Computed values

formula, symmetry, case, method, calculated energy band gap [eV]
Re2MoTe6, C2/m, at 2 GPa, HLE17, 0.0
PdPt₂IrSi₄, #6, uniaxially strained by -1.6% along [001], r2SCAN+rVV10, 0.0